Compound  Space group  measured  Theory  Remark  Result
trigonal Ge1 Si1 V1  P3₂12, no. 153  -  PBEsol+DMFT  -  Sommerfeld constant 7.008 mJ/(mol K²)
LiMgAs  F-43m  -  a learned potential, harmonic, on a structure that the potential relaxed and DFT didn't  -  upper-to-lower edge frequency ratio of the lowest phonon band gap (machine-learning potential, 1 if no gap) 1.15; zero-point energy from a machine-learned potential 43.7 meV atom⁻¹; S_vib (298 K, MLIP) 77.1 J/(mol K)
AlB2-type titanium diboride (TiB2)  P6/mmm, no. 191  linear thermal expansion coefficient 7.5 10⁻⁶/K (polycrystal, 298 to 1273 K), heat capacity 10.58 cal/(mol K) (298 K), standard entropy 6.808 cal/(mol K) (298 K)  r2SCAN  -  mean coefficient of linear thermal expansion at room temperature 4.810 ppm/°C; mode-averaged Grüneisen parameter at room temperature 1.312; heat capacity at constant pressure (300 K) 43.92 J/(mol K); absolute entropy at 298.15 K 27.588 J/(mol K)
monoclinic As1 Hf1 Mn1  P2₁/m, no. 11  -  r2SCAN  -  energy above the hull (EAH) 13 meV atom⁻¹; cohesive energy per atom 4.91 eV per atom; N(EF) 0.46 per eV per atom; bare Sommerfeld coefficient 3.24 mJ/(mol K²); density 10.68 g/cc; ΔHf (incl. SOC) -0.755 eV per atom
cubic Sb1 Ti6 Tl1  Pm-3, no. 200  -  r2SCAN+DMFT at 600 K with a fixed double counting  -  magnetic-ion PDOS normalized to the total DOS at the poorer DMFT gap edge (0 when the gap is absent or determined by a wide band) 0.00 %; electronic heat capacity coefficient by DMFT 37.68 mJ/(mol K²)
trigonal Cr8 Ga1 Ta3  P3m1, no. 156  -  r2SCAN  -  energy above the hull (EAH) 193 meV atom⁻¹; cohesive energy per atom 4.44 eV per atom; N(EF) 0.51 per eV per atom; bare Sommerfeld coefficient 14.4 mJ/(mol K²); density 10.64 g/cc; ΔHf (incl. SOC) 0.112 eV per atom
cubic scandium mononitride (ScN)  -  linear thermal expansion coefficient 8.1 10⁻⁶/K (Debye-Scherrer X-ray diffraction), heat capacity 37 J/(mol K), standard entropy 30 J/(mol K)  PBEsol  -  mean coefficient of linear thermal expansion at room temperature 7.638 ppm/°C; mode-averaged Grüneisen parameter at room temperature 1.752; heat capacity at constant pressure (300 K) 38.18 J/(mol K); absolute entropy at 298.15 K 29.92 J/(mol K)
molysite (iron(III) chloride) (FeCl3)  R-3, no. 148  standard entropy 142 J/(mol K) (298 K)  r2SCAN+U+rVV10  -  phonon entropy Sph(50 K) 13.6 J/(mol K); phonon entropy Sph(100 K) 41.6 J/(mol K); phonon entropy Sph(200 K) 91.6 J/(mol K); phonon entropy Sph(298 K) 127.2 J/(mol K); phonon entropy Sph(600 K) 194.0 J/(mol K); phonon entropy Sph(1000 K) 244.4 J/(mol K)
monoclinic copper disulphide (CuS2)  C2/m, no. 12  CuS2 (pyrite type, Pa-3): density 4.24 g/cm³  r2SCAN  -  energy above the hull (EAH) 28 meV atom⁻¹; cohesive energy per atom 3.43 eV per atom; N(EF) 0.43 per eV per atom; bare Sommerfeld coefficient 3.00 mJ/(mol K²); density 4.24 g/cc
tetragonal Ge1 Hg2 Se4  I-4, no. 82  -  r2SCAN+rVV10  -  constant-volume heat capacity (Cv, 50 K) 79.1 J/(mol K); constant-volume heat capacity (Cv, 100 K) 128.8 J/(mol K); constant-volume heat capacity (Cv, 200 K) 159.6 J/(mol K); constant-volume heat capacity (Cv, 298 K) 167.3 J/(mol K); constant-volume heat capacity (Cv, 600 K) 172.9 J/(mol K); constant-volume heat capacity (Cv, 1000 K) 173.6 J/(mol K)
orthorhombic Ga1 Pd2 Y1  Pnma, no. 62  -  r2SCAN  -  constant-volume heat capacity (Cv, 50 K) 39.6 J/(mol K); constant-volume heat capacity (Cv, 100 K) 73.6 J/(mol K); constant-volume heat capacity (Cv, 200 K) 91.6 J/(mol K); constant-volume heat capacity (Cv, 298 K) 96.0 J/(mol K); constant-volume heat capacity (Cv, 600 K) 98.8 J/(mol K); constant-volume heat capacity (Cv, 1000 K) 99.6 J/(mol K)
amorphous 77.3SiO₂-12.9B₂O₃-9.8K₂O (mol%)  -  -  r2SCAN+rVV10  a learned potential made the glass  phonon entropy at room temperature 1.90 k_B per atom; zero-point energy per atom 104 meV atom⁻¹